Calculated properties

Task: estimate the r2SCAN+rVV10 result for La4N2Te2Se (C2/m).
Answer: mean phonon frequency (La) 120 cm-1, mean phonon frequency (N) 403 cm-1, mean phonon frequency (Te) 86 cm-1 and mean phonon frequency (Se) 138 cm-1

Q: What does r2SCAN+rVV10 give for CaBiSe2F (P4/nmm)?
A: The mean phonon frequency (Ca) is 172 cm-1, the mean phonon frequency (Bi) is 83 cm-1, the mean phonon frequency (Se) is 120 cm-1 and the mean phonon frequency (F) is 246 cm-1.

Q: What does r2SCAN give for Sm(SO4)(OH) (P2_1/c)?
A: The mean phonon frequency (Sm) is 133 cm-1, the mean phonon frequency (H) is 1685 cm-1, the mean phonon frequency (S) is 698 cm-1 and the mean phonon frequency (O) is 495 cm-1.

Task: estimate the r2SCAN+rVV10 result for Mg4MnTe4Se (I-4).
Answer: mean phonon frequency (Mg) 231 cm-1, mean phonon frequency (Mn) 156 cm-1, mean phonon frequency (Te) 96 cm-1 and mean phonon frequency (Se) 131 cm-1

Task: estimate the r2SCAN result for Ca3RuO6 (R-3).
Answer: mean phonon frequency (Ca) 225 cm-1, mean phonon frequency (Ru) 263 cm-1 and mean phonon frequency (O) 395 cm-1

Task: estimate the r2SCAN+U result for FeB4O7 (P21/m).
Answer: mean phonon frequency (Fe) 204 cm-1, mean phonon frequency (B) 835 cm-1 and mean phonon frequency (O) 609 cm-1

Q: What does r2SCAN give for Sr6AlRu2O12 (C2/m)?
A: The mean phonon frequency (Sr) is 139 cm-1, the mean phonon frequency (Al) is 377 cm-1, the mean phonon frequency (Ru) is 264 cm-1 and the mean phonon frequency (O) is 380 cm-1.

Q: What does r2SCAN+rVV10 give for ordered GeSe0.5S1.5 (Cm)?
A: The mean phonon frequency (Ge) is 206 cm-1, the mean phonon frequency (Se) is 140 cm-1 and the mean phonon frequency (S) is 245 cm-1.

Q: What does r2SCAN+U give for Na2Ti3Cl8 (C2/m)?
A: The mean phonon frequency (Na) is 140 cm-1, the mean phonon frequency (Ti) is 191 cm-1 and the mean phonon frequency (Cl) is 168 cm-1.

Task: estimate the r2SCAN result for Cu8O7 (Cm).
Answer: mean phonon frequency (Cu) 193 cm-1 and mean phonon frequency (O) 449 cm-1

Task: estimate the r2SCAN result for Mg2GeS4 (I-42m).
Answer: mean phonon frequency (Mg) 250 cm-1, mean phonon frequency (Ge) 213 cm-1 and mean phonon frequency (S) 244 cm-1

Q: What does r2SCAN+U give for MgFeGe2O6 (C2/c)?
A: The mean phonon frequency (Mg) is 308 cm-1, the mean phonon frequency (Fe) is 212 cm-1, the mean phonon frequency (Ge) is 296 cm-1 and the mean phonon frequency (O) is 476 cm-1.

Task: estimate the r2SCAN+rVV10 result for Ba2CdS3 (Pnma).
Answer: mean phonon frequency (Ba) 88 cm-1, mean phonon frequency (Cd) 108 cm-1 and mean phonon frequency (S) 203 cm-1

Q: What does r2SCAN give for Ba2N2F (C2/c)?
A: The mean phonon frequency (Ba) is 98 cm-1, the mean phonon frequency (N) is 488 cm-1 and the mean phonon frequency (F) is 157 cm-1.

Q: What does r2SCAN give for Y3Si6N11 (P4bm)?
A: The mean phonon frequency (Y) is 167 cm-1, the mean phonon frequency (Si) is 546 cm-1 and the mean phonon frequency (N) is 612 cm-1.

Q: What does r2SCAN give for thermessaite (K2Al(SO4)F3)?
A: The mean phonon frequency (K) is 122 cm-1, the mean phonon frequency (Al) is 446 cm-1, the mean phonon frequency (S) is 693 cm-1, the mean phonon frequency (O) is 522 cm-1 and the mean phonon frequency (F) is 317 cm-1.

Task: estimate the r2SCAN+U result for MoO2 (Fm-3m).
Answer: mean phonon frequency (Mo) 248 cm-1 and mean phonon frequency (O) 512 cm-1

Q: What does r2SCAN+U give for Zn3CoAl8O16 (P-4m2)?
A: The mean phonon frequency (Zn) is 206 cm-1, the mean phonon frequency (Co) is 232 cm-1, the mean phonon frequency (Al) is 430 cm-1 and the mean phonon frequency (O) is 523 cm-1.

Q: What does r2SCAN+rVV10 give for SnCl2·2H2O (P2_1/c)?
A: The mean phonon frequency (Sn) is 93 cm-1, the mean phonon frequency (O) is 410 cm-1, the mean phonon frequency (H) is 1672 cm-1 and the mean phonon frequency (Cl) is 144 cm-1.

Q: What does r2SCAN give for LiNb3O8 (P2_1/c)?
A: The mean phonon frequency (Li) is 270 cm-1, the mean phonon frequency (Nb) is 244 cm-1 and the mean phonon frequency (O) is 441 cm-1.

Q: What does r2SCAN give for V3N2 (R-3c)?
A: The mean phonon frequency (V) is 273 cm-1 and the mean phonon frequency (N) is 571 cm-1.

Task: estimate the r2SCAN+rVV10 result for GaAlS3 (Cmc2_1).
Answer: mean phonon frequency (Ga) 189 cm-1, mean phonon frequency (Al) 273 cm-1 and mean phonon frequency (S) 270 cm-1

Q: What does r2SCAN give for Mg2Al3TiS8 (R-3m)?
A: The mean phonon frequency (Mg) is 269 cm-1, the mean phonon frequency (Al) is 265 cm-1, the mean phonon frequency (Ti) is 214 cm-1 and the mean phonon frequency (S) is 257 cm-1.

Q: What does r2SCAN+U give for K3Fe2O4 (Fdd2)?
A: The mean phonon frequency (K) is 143 cm-1, the mean phonon frequency (Fe) is 231 cm-1 and the mean phonon frequency (O) is 356 cm-1.